First-principles data

r²SCAN run on CdMg3RbP3 (space group Pmm2, #25) finished: cell volume (Z = 1) = 196.2 Å³, volume per atom = 24.53 Å³
r²SCAN run on FeB-type TiSi finished: cell volume (Z = 4) = 117.9 Å³